orthorhombic BaHgSe2 in Pmc21 was studied in r²SCAN, where its cell volume V equals 508.8 Å³ and its number of formula units Z equals 4.
Within GFN1-xTB (tight binding), rhombohedral Bi4SeTe2 in R-3m is found to have a unit-cell volume (hexagonal axes, Z = 3) of 629.6 Å³.
orthorhombic O8V5 in Pbca was studied in r²SCAN+U, where its unit cell volume equals 514.8 Å³ and its number of formula units Z equals 4.
hexagonal MoSe4W in P-6m2 was studied in rev-vdW-DF2, where its volume of the conventional unit cell equals 123.3 Å³, its number of formula units Z equals 1 and its volume per atom equals 20.56 Å³.
Within r²SCAN, hexagonal Ag7Pt2 in P-62m is found to have a unit cell volume (9 atoms) of 152.7 Å³.
tetragonal GaMn2Si in P4mm was studied in r²SCAN, where its cell volume (16 atoms) equals 221.3 Å³.
Within PET-MAD-S 1.6 (machine-learned potential), tetragonal Ir4PdTa5 in P4/mmm is found to have a unit cell volume (Z = 1) of 160.0 Å³ and a volume per atom of 16.00 Å³.
Within GGA-PBEsol, cubic Nb2SnTi in F-43m is found to have a cell volume of 283.9 Å³ and a number of formula units Z of 4.
TiVNbN3 in P3m1 was studied in SCAN, where its conventional cell volume (Z = 1) equals 57.56 Å³ and its volume per atom equals 9.593 Å³.
Within HSE, Ag4InSn2Sb in Pmm2 (remark: doubtful: it relaxed to a cell whose proportions differ from the given one's by over 8%) is found to have a unit cell volume of 176.9 Å³ and a number of formula units Z of 1.
WMoSSe3 in P3m1 was studied in r²SCAN+rVV10, where its unit cell volume equals 119.8 Å³, its number of atoms in the cell equals 6 and its volume per atom equals 19.97 Å³.
Within r²SCAN, YHfO2N in P1 is found to have a unit cell volume (Z = 4) of 257.4 Å³.
wurtzite HgSe was studied in Stillinger-Weber (force field), where its conventional cell volume (4 atoms) equals 112.6 Å³.
AuAgPd6In4 in P3m1 was studied in MS2, where its volume of the conventional unit cell equals 200.6 Å³ and its number of formula units Z equals 1.
Within HISS, tetragonal V2W in I4/mmm is found to have a unit cell volume (Z = 2) of 82.79 Å³ and a volume per atom of 13.80 Å³.
Within GGA-PBEsol, tetragonal CaGe2Ir2 in I4/mmm is found to have a unit cell volume of 182.8 Å³ and a number of atoms in the cell of 10.
Within rVV10, monoclinic Ge4S2SeTe in Pm is found to have a unit cell volume of 200.3 Å³ and a number of formula units Z of 1.
trigonal TeZn in P-3m1 was studied in rev-vdW-DF2, where its volume of the unit cell (Z = 2) equals 114.1 Å³.
Within GGA-PBEsol, BaOsRuO6 in P312 (remark: doubtful) is found to have a cell volume V of 132.8 Å³ and a number of formula units Z of 1.
Cs3NaTe in Pm-3m was studied in PET-MAD-S 1.6 (machine-learned potential), where its cell volume equals 421.3 Å³ and its number of atoms in the cell equals 5.
Within r²SCAN, Al2In2N2PAs in Pmm2 is found to have a cell volume (Z = 1) of 142.1 Å³ and a volume per atom of 17.76 Å³.
Within GGA-PBEsol, calcite-type CCdO3 is found to have a unit cell volume (hexagonal axes, 30 atoms) of 344.4 Å³.
Within r²SCAN+U, monoclinic O9Sc2V4 in P2/c is found to have a unit cell volume (Z = 4) of 640.8 Å³ and a volume per atom of 10.68 Å³.
Within GGA-PBEsol, monoclinic PdPt7Zn3 in Cm is found to have a volume of the conventional unit cell (22 atoms) of 320.2 Å³.